Calculated properties

ordered PbZr0.75Ti0.25O3 [Pm], missing oxygen atom (VO), Wyckoff position 1b at (0.11, 0.5, 0.43), most favourable chemical potential limit for the defect by r²SCAN with HSE06 band edges (remark: further charges may be stable; The perfect crystal gains by a distortion that a defect or a carrier set off in another calculation, so it is probably unstable at 0 K, and these numbers are for the undistorted form) -> E_form (E_F at midgap) 0.41 eV
beryllium phosphide (BeP2) [P21/c] by r2SCAN -> average on-site harmonic force constant for beryllium 159 N/m, average on-site harmonic force constant for phosphorus 237 N/m
molybdenum iridium silicide (MoIrSi) [Pnma] by HSE06 (remark: doubtful: it includes the strain energy of another functional's geometry) -> E_form -0.59 eV/atom
LuMoO4 [C2/c], at 600 K by r²SCAN+U -> ω at 50% κ_ph accumulation (100 nm grains) 79 cm⁻¹, ω at 90% κ_ph accumulation (100 nm grains) 441 cm⁻¹
intermetallic Zr3In2Al [P4/mmm] by PBEsol -> DOS near E_F (about ±0.2 eV) 0.753 states/eV per atom, G_VRH 54.73 GPa, Young's modulus (Voigt–Reuss–Hill average) 140.1 GPa, stiffness matrix element C11 172.4 GPa, stiffness matrix element C12 63.91 GPa, stiffness matrix element C13 81.35 GPa
GeSb(0001) slab [R-3m] by r2SCAN -> surface energy σ 0.20 J m-2
calcium palladium oxide (CaPdO3) [P6322] by r2SCAN -> theoretical minimum direct energy gap 2.15 eV
tetragonal KrF2(101)/anosovite-type Ta3N5(023) by r²SCAN+rVV10 -> separation work 2.90 J m-2, shortest distance across the interface 1.87 Å, dipole-induced potential shift at the interface 1.80 eV
SnGeTe2 [Pm], electrons by r²SCAN with spin–orbit coupling (remark: The undoped crystal's own electrons and holes change the coefficient by 10 μV/K or more up to 10¹⁸ per cm³ at 300 K, up to 10¹⁹ at 600 K and up to 10²⁰ at 900 K, and the second set's often at heavier doping and lower temperature too. Those values, of which some even have their sign reversed, hang on the gap, and on giving electrons and holes the same relaxation time. r2SCAN usually makes a gap too narrow. HSE06 gives these bands a gap of 0.16 eV) -> thermopower at 300 K for a doping level of 1e+19 cm⁻³ -130 μV K⁻¹, thermopower at 300 K for a doping level of 1e+20 cm⁻³ -90 μV K⁻¹, thermopower at 300 K for a doping level of 1e+21 cm⁻³ -53 μV K⁻¹
MAX-phase CGeTi2 by linear response in r²SCAN -> λ_ep (r2SCAN) 0.36
potassium zinc fluoride (K3Zn2F7) [I4/mmm] by r2SCAN -> modulus of rigidity (G) 28.2 GPa, tensile modulus 73.6 GPa, Poisson's ratio σ 0.30, theoretical density 3.66 g cm⁻³, modulus of hydrostatic compression 62.9 GPa, universal elastic anisotropy index 0.27
Bi2TeS2 [R3m] by r²SCAN+rVV10 and r²SCAN (remark: signs depend on the cell's orientation) -> piezoelectric charge constant (d15) -36.7 pC/N, piezoelectric charge constant (d22) 11.0 pC/N, piezoelectric charge constant (d31) 0.6 pC/N, piezoelectric charge constant (d33) -17.4 pC/N
cadmium selenide (CdSe) [P63mc] by r²SCAN+rVV10 (remark: without LO-TO splitting) -> highest optical phonon frequency at Γ 199 cm⁻¹
SrCrZr2N4 [Cmcm] by r2SCAN -> absolute value of eQV_zz/h at the chromium nucleus 10.7 MHz, highest NQR transition frequency for Cr 5.35 MHz, V_zz(Zr) 2.91 ×10²¹ V/m², η_Q(Zr) 0.57, absolute value of eQV_zz/h at the zirconium nucleus 12.4 MHz, highest NQR transition frequency for Zr 3.52 MHz
intermetallic SrZn3 [Pmmn] by r2SCAN -> real dielectric function ε_1(633 nm) -10, ε_2 at 633 nm 12
ordered Sn0.5Si0.5STe [P21] by LDA -> volume 29.3 A^3/atom